DFT results

| Crystal | Symmetry | Functional | Magnetic moment per formula unit [μB] |
|---|---|---|---|
| CdMnSe2 | R-3m | PBE | 0.00 |